Simulation summary

Within DFT (r2SCAN), GaH6Li3 (C2/m) is found to have an electron effective mass of 0.49 electron masses.

Within hybrid DFT (HSE06), a (011)-oriented Rb2S5 surface (P212121) (terminated by a half layer of S over Rb2S2, from the bulk band edges) is found to have a surface ionization energy of 4.93 eV.

Within DFT (r2SCAN), NaLi2LaP2 (P-3m1) (at 300 K) is found to have a frequency below which heat is carried (50%) of 57 cm-1 and a frequency below which heat is carried (90%) of 195 cm-1.

Within r2SCAN+rVV10, a (110)-oriented rock-salt BaSe surface (terminated by a half layer of BaSe over BaSe) is found to have a filled surface states above valence top of 0.16 eV and a tensile surface stress averaged over directions of 0.3 N/m.